Q: What does r2SCAN meta-GGA give for Rb₂KRuOF₅ (space group No. 107)?
A: The volume of the conventional unit cell is 355.6 Å³ and the number of atoms in the cell is 20.

Task: estimate the DFT (PBEsol) result for HfTiO2S2 (space group Cmmm).
Answer: volume of the conventional unit cell (12 atoms) 182.0 Å³

Task: estimate the r2SCAN meta-GGA result for Ce₇BiO₁₆ (space group No. 225).
Answer: conventional cell volume 1289 Å³ and number of atoms in the cell 96

Q: What does r2SCAN+rVV10 give for K₂MgSnI₆ (space group No. 146)?
A: The unit cell volume (hexagonal axes, Z = 3) is 1219 Å³.

Q: What does rigid-ion Morse (force field) give for ordered Ge₀.₇₅Si₀.₂₅O₂ (space group No. 10)?
A: The volume of the unit cell is 109.6 Å³ and the number of atoms in the cell is 12.

Task: estimate the DFT (PBEsol) result for CaNi2Ge2 (space group I4/mmm).
Answer: conventional cell volume (Z = 2) 161.0 Å³

Q: What does DFT (PBEsol) give for Mo₃Ni (space group No. 223)?
A: The unit cell volume is 112.6 Å³ and the number of atoms in the cell is 8.

Task: estimate the PET-MAD-S 1.6 (machine-learned potential) result for IrPtSi₂ (space group No. 11).
Answer: cell volume V 117.9 Å³ and number of formula units Z 2

Task: estimate the r2SCAN meta-GGA result for MnZn (space group No. 227).
Answer: volume of the conventional unit cell 222.6 Å³ and number of formula units Z 8

Task: estimate the DFT (PBE) result for B2 RuAl (space group No. 221).
Answer: unit cell volume 27.09 Å³, number of atoms in the cell 2 and volume per atom 13.55 Å³

Task: estimate the r2SCAN+rVV10 result for Cs₂WCl₄F₂ (space group No. 139).
Answer: unit cell volume (18 atoms) 508.3 Å³ and volume per atom 28.24 Å³

Q: What does r2SCAN meta-GGA give for PbMg₅Se₆ (space group No. 12)?
A: The volume of the conventional unit cell (24 atoms) is 531.1 Å³.

Q: What does DFT-LDA give for Mg₄LaAl₃ (space group No. 123)?
A: The unit cell volume (8 atoms) is 183.9 Å³.

Task: estimate the LAK result for TaAu (space group No. 67).
Answer: cell volume V (8 atoms) 149.0 Å³

Q: What does DFT (PBEsol) give for AlB2-type LuB₂?
A: The cell volume V is 32.73 Å³, the number of atoms in the cell is 3 and the volume per atom is 10.91 Å³.

Task: estimate the r2SCAN meta-GGA result for SnO₂ (space group No. 60).
Answer: cell volume V (24 atoms) 287.5 Å³ and volume per atom 11.98 Å³

Q: What does r2SCAN+rVV10 give for RuAu₅ (space group No. 65)?
A: The unit cell volume is 202.3 Å³ and the number of formula units Z is 2.

Q: What does MACE-MPA-0 (machine-learned potential) give for Ir₂InGa (space group No. 123)?
A: The unit cell volume is 62.54 Å³ and the number of formula units Z is 1.

Q: What does MACE-MPA-0 (machine-learned potential) give for MnBe₅Te₆ (space group No. 8)?
A: The unit cell volume (24 atoms) is 584.9 Å³.

Q: What does r2SCAN meta-GGA give for AlVO₄ (space group No. 63)?
A: The conventional cell volume is 258.1 Å³ and the number of atoms in the cell is 24.

Q: What does HSE06 hybrid DFT give for ordered Mg₀.₂₅Zn₀.₇₅O (space group No. 26)?
A: The volume of the unit cell is 190.6 Å³ and the number of atoms in the cell is 16.

Task: estimate the DFT (PBEsol) result for Hf₂ZrW₂N₅ (space group No. 44).
Answer: conventional cell volume 217.0 Å³ and number of formula units Z 2

Q: What does optB88-vdW give for ZnRuAs₂ (space group No. 160)?
A: The cell volume V (hexagonal axes, 12 atoms) is 263.9 Å³.

Q: What does DFT (PBEsol) give for Cd5SSe2Te2 (space group R3m)?
A: The cell volume V (hexagonal axes, 30 atoms) is 706.5 Å³.

Task: estimate the r2SCAN meta-GGA result for PdAu₂Se (space group No. 63).
Answer: cell volume V 296.4 Å³, number of formula units Z 4 and volume per atom 18.52 Å³

Q: What does r2SCAN meta-GGA give for Ba₂GaSi₃ (space group No. 25)?
A: The unit-cell volume (Z = 1) is 155.1 Å³.

Task: estimate the PET-OMAD-S (machine-learned potential) result for In₄AlN₃P₂ (space group No. 8).
Answer: cell volume (20 atoms) 352.4 Å³

Task: estimate the PET-OMAD-S+D3(BJ) (machine-learned potential) result for Cs₂CaZn₂SeS₃ (space group No. 8).
Answer: cell volume (Z = 2) 448.5 Å³

Q: What does SevenNet-l3i5 (machine-learned potential) give for NdIrInAl₄ (space group No. 123)?
A: The conventional cell volume (Z = 1) is 138.2 Å³.

Task: estimate the PET-OMAD-S (machine-learned potential) result for ZrAuIn (space group F-43m).
Answer: volume of the conventional unit cell (Z = 4) 264.6 Å³ and volume per atom 22.05 Å³

Q: What does r2SCAN meta-GGA give for NiZr2N2 (space group I4/mmm)?
A: The unit cell volume (Z = 2) is 154.0 Å³ and the volume per atom is 15.40 Å³.

Task: estimate the r2SCANh result for Li₇N₂F (space group No. 65).
Answer: volume of the unit cell 204.4 Å³ and number of formula units Z 2